Simulation summary

formula, space group, case, method, remark, result
ZrSiTe contact to single-layer WSi₂N₄, -, -, r2SCAN+rVV10 with HSE06 band edges, "this method failed a lab check: a barrier's change between two contacts, against spectra", n-type Schottky barrier 1.87 eV; p-type Schottky barrier 0.824 eV
ZnBeTe₂, Pmn2₁, aluminum replacing zinc, HSE06, -, (1-/1+) thermodynamic transition level above the valence band edge 1.96 eV; (1-/1+) thermodynamic transition level below the conduction band edge 0.61 eV
skutterudite Co₂Ge₃Te₃, -, "fluorine replacing tellurium, Wyckoff site 18f, x = 0.02, y = 0.18, z = 0.33, optimal growth conditions for forming this defect", r2SCAN with HSE06 band edges, further charges may be stable, E_form at the VBM (q = +1) 1.64 eV; E_form at the VBM (q = 0) 2.73 eV
ScZrP₂(110) surface, P4/mmm, film thickness 7.9 Å, r2SCAN, -, vacuum work function 3.7 eV
Y₃CuZn₂, P3̄m1, -, PET-OMAD-S (machine-learned potential), -, elastic stiffness c44 28.42 GPa; Poisson's ratio νH in the Hill approximation 0.295; polycrystalline longitudinal sound velocity 4.173 km/s; polycrystalline transverse sound velocity 2.251 km/s; Debye temperature from elastic wave velocities 270.0 K
KCaBe₂(BO₃)₂F, P3̄1c, holes, HSE06 with spin–orbit coupling, -, Seebeck coefficient α for a doping density of 1e+18/cm³ at 600 K 809 μV K⁻¹; Seebeck coefficient α for a doping density of 1e+19/cm³ at 600 K 610 μV K⁻¹; Seebeck coefficient α for a doping density of 1e+20/cm³ at 600 K 412 μV K⁻¹; Seebeck coefficient α for a doping density of 1e+21/cm³ at 600 K 213 μV K⁻¹
γ-Sr₃WO₆, -, negative charge carriers (e⁻), r2SCAN with spin–orbit coupling, -, maximum power factor divided by relaxation time at 300 K 5.8 ×10¹⁰ W/(m K² s); maximum power factor divided by relaxation time at 600 K 6.4 ×10¹⁰ W/(m K² s); maximum power factor divided by relaxation time at 900 K 5.5 ×10¹⁰ W/(m K² s)
Sr₄SnO₆, R3̄c, -, r2SCAN, -, effective mass of electrons 0.37 m0
CsAgScCl₅, C2/c, -, r2SCAN+rVV10, -, E_form -2.0 eV per atom
YIn₂Hf₃C₅N, P1, -, WC, -, electronic density of states near the Fermi level (within about 0.4 eV) 0.390 states/eV per atom
TaSe₃, P2₁/m, -, HSE06 with spin-orbit coupling, -, "HSE06 band gap including spin–orbit coupling 0.00 eV; E_inv (HSE06, negative for inverted bands) -0.17 eV; HSE06 topological band gap 0.00 eV"
Dion–Jacobson CsNdTa₂O₇, P4/mmm, holes, HSE06, -, Seebeck coefficient α for a doping density of 1e+18/cm³ at 600 K 753 μV K⁻¹; Seebeck coefficient α for a doping density of 1e+19/cm³ at 600 K 555 μV K⁻¹; Seebeck coefficient α for a doping density of 1e+20/cm³ at 600 K 357 μV K⁻¹; Seebeck coefficient α for a doping density of 1e+21/cm³ at 600 K 168 μV K⁻¹
ZrTaN, P4/nmm, -, PBEsol+DMFT at 600 K, -, magnetic-ion contribution to the states at the poorer edge of the DMFT gap (0 if there is no gap or a wide band sets it) 0.00 %
Ir₇Si, Fm3̄m, -, r2SCAN, -, volume 14 A^3/atom
BaMnF₄(010) surface, Cmc2₁, film thickness 15.1 Å, r2SCAN+rVV10, not the ground state, surface electron affinity 1.7 eV
1212-type TlBa₂YCu₂O₇, -, -, r2SCAN, -, K0 111 GPa